First-principles data

VMnAs2 (Pmc2_1) by DFT-r2SCAN → energy above hull 37 meV/atom, cohesive energy 3.93 eV/atom, states at Fermi level 0.42 per eV per atom, unenhanced Sommerfeld coefficient 4.00 mJ/(mol K²), density 6.43 g/cm³
Ti2NbS6 (C2/m) by r²SCAN+rVV10 → energy above hull 25 meV/atom, cohesive energy 5.29 eV/atom, states at Fermi level 0.34 per eV per atom, unenhanced Sommerfeld coefficient 7.29 mJ/(mol K²), density 3.54 g/cm³
V14CrIr (Cmmm) by DFT-r2SCAN → energy above hull 14 meV/atom, cohesive energy 4.89 eV/atom, states at Fermi level 1.17 per eV per atom, unenhanced Sommerfeld coefficient 44.0 mJ/(mol K²), density 7.55 g/cm³, formation energy with spin-orbit coupling -0.145 eV/atom
LuCoPO (P4/nmm) by PBEsol+DMFT → electronic heat capacity coefficient γ 9.660 mJ/(mol K²)
Sc2NbB6 (P6/mmm) by PBEsol+DMFT → electronic heat capacity coefficient γ 4.086 mJ/(mol K²)
HfIr6Ga5 (Immm) by DFT-r2SCAN → energy above hull 53 meV/atom, cohesive energy 5.85 eV/atom, states at Fermi level 0.26 per eV per atom, unenhanced Sommerfeld coefficient 7.3 mJ/(mol K²), density 16.09 g/cm³, formation energy with spin-orbit coupling -0.551 eV/atom
La6Sn3O2 (I4/mmm) by r²SCAN+rVV10, harmonic → ratio of the lowest phonon gap's upper edge to its lower (1 if there is no gap) by r2SCAN 1.42, zero-point energy by r2SCAN 24.8 meV per atom, vibrational entropy at 298 K by r2SCAN 446 J/(mol K)
V6Fe5Ni (Immm) by DFT-r2SCAN → energy above hull 85 meV/atom, cohesive energy 4.72 eV/atom, states at Fermi level 0.93 per eV per atom, unenhanced Sommerfeld coefficient 26.4 mJ/(mol K²), density 7.06 g/cm³
Y3Co4Si4 (Immm) by DFT-r2SCAN → energy above hull 72 meV/atom, cohesive energy 5.20 eV/atom, states at Fermi level 0.51 per eV per atom, unenhanced Sommerfeld coefficient 13.3 mJ/(mol K²), density 5.70 g/cm³
Ta6RhSb (P-4m2) by PBEsol+DMFT → electronic heat capacity coefficient γ 13.616 mJ/(mol K²)
amorphous B55C45 at 1.719 g/cm³ by r²SCAN+rVV10 (remark: a learned potential made the glass) → vibrational entropy at 300 K 0.951 k_B per atom, zero-point energy 131 meV/atom
RbMnRuAs2 (I-4m2) by DFT-r2SCAN → energy above hull 43 meV/atom, cohesive energy 3.71 eV/atom, states at Fermi level 0.52 per eV per atom, unenhanced Sommerfeld coefficient 6.20 mJ/(mol K²), density 5.74 g/cm³
ordered In0.75Al0.25As0.5Sb0.5 (Fmm2) by PET-OMAD-S (machine-learned potential) → lowest optical phonon at the zone centre (negative if imaginary) 45.59 cm⁻¹, mean linear thermal expansion coefficient at 300 K 5.083 10⁻⁶/K, mean Grüneisen parameter at 300 K 0.573, heat capacity at constant pressure at 300 K 47.46 J/(mol K), entropy at 298.15 K 79.06 J/(mol K)
Ni2Si (Fm-3m) by PBEsol+DMFT → electronic heat capacity coefficient γ 6.774 mJ/(mol K²)
V6PtAl5 (Immm) by DFT-r2SCAN → cohesive energy 4.77 eV/atom, states at Fermi level 0.35 per eV per atom, unenhanced Sommerfeld coefficient 9.8 mJ/(mol K²), density 6.07 g/cm³, formation energy with spin-orbit coupling -0.464 eV/atom
MnFe2Pt9 (P4/mmm) by DFT-r2SCAN → energy above hull 1 meV/atom, cohesive energy 5.68 eV/atom, states at Fermi level 0.61 per eV per atom, unenhanced Sommerfeld coefficient 17.3 mJ/(mol K²), density 17.99 g/cm³, formation energy with spin-orbit coupling -0.353 eV/atom